When monoclinic HoNbO<sub>4</sub> [C2/c] is calculated with DFT (r2SCAN), the hole Frohlich coupling is 3.82, the hole polaron binding is 273 meV and the mean longitudinal polar phonon is 67 meV.